Simulation summary

Q: What does r²SCAN give for Ag$_3$As (I4/mmm)?
A: The absorption cross section per unit volume of a small sphere in water from 400 to 700 nm is 18 μm²/μm³ and the absorption cross section per unit volume of a small sphere in water from 700 to 1350 nm is 6.1 μm²/μm³.

Q: What does rMS-RPBEl give for ZrNb2Ti3Ge2Si (Amm2) (-1.2% biaxial strain in the (010) plane)?
A: The DOS near E$_F$ (about ±0.2 eV) is 0.340 states/eV per atom.

Task: estimate the r²SCAN result for BaMg$_2$O$_3$ (C2/m) (temperature: 300).
Answer: κ$_L$ along c at 300 K (r2SCAN-BTE) 4.03 W m⁻¹ K⁻¹

Task: estimate the r²SCAN result for Ca$_2$Pd$_6$As (C2/m) (remark: metallic, and in good metals electrons carry most of the heat).
Answer: ratio of bulk modulus to shear modulus 3.59, longitudinal sound velocity v$_L$ 4.36 km/s, transverse elastic wave velocity v$_t$ 1.97 km/s, average speed of sound 2.22 km/s, Debye temperature θ$_D$ 252 K and minimum lattice thermal conductivity 0.67 W m⁻¹ K⁻¹

Task: estimate the r²SCAN + spin-orbit coupling result for electrons in AgGe2BO6 (C2/c).
Answer: maximum S²σ/τ at 300 K 2.6 ×10¹⁰ W/(m K² s), maximum S²σ/τ at 600 K 7.3 ×10¹⁰ W/(m K² s) and maximum S²σ/τ at 900 K 13 ×10¹⁰ W/(m K² s)

Task: estimate the r²SCAN+rVV10 result for a cubic LaSe (100)/cubic GeTe (100) junction.
Answer: smallest cross-interface atomic separation 3.28 Å and interfacial dipole -1.55 eV

Task: estimate the PET-OMat-S (machine-learned potential) result for V$_3$C (Pmmn).
Answer: bulk modulus B$_0$ 196 GPa

Q: What does HSE06 give for U(HPO$_3$)$_2$ (P$\bar{3}$m1)?
A: The computed band gap energy E$_g$ of the free-standing monolayer is 3.45 eV.

Q: What does r²SCAN give for Ca$_3$NbSn$_2$O$_9$ (P$\bar{3}$m1)?
A: The min. optical phonon freq. at Γ (imag. as negative) is -198.9 cm⁻¹.

Q: What does r²SCAN shifted to the HSE06 gap give for AlF$_3$ (Cmmm)?
A: The threshold energy for direct absorption of 1 per micrometer is 10.57 eV, the computed absorption onset relative to the band gap is 0.51 eV, the threshold energy for direct absorption of 10 per micrometer is 11.28 eV, the optical absorption coefficient for vertical transitions at a wavelength of 589 nm is 0.00 per μm and the ideal solar cell efficiency for a 0.5 μm thick absorber with direct absorption only is 0.0 %.

Q: What does r²SCAN give for Ag$_7$In$_4$Ga (C2/m)?
A: The silver 4d density of states at the Fermi energy per eV per silver atom is 0.040, the indium 5s density of states at the Fermi energy per eV per indium atom is 0.099, the indium 5p density of states at the Fermi energy per eV per indium atom is 0.32, the gallium 4s density of states at the Fermi energy per eV per gallium atom is 0.10 and the gallium 4p density of states at the Fermi energy per eV per gallium atom is 0.32.

Q: What does HSE06 give for Cs$_2$TlPdF$_6$ (Fm$\bar{3}$m)?
A: The max. abs. magnetic moment per Pd atom (within atomic spheres) is 0.63 μ_B.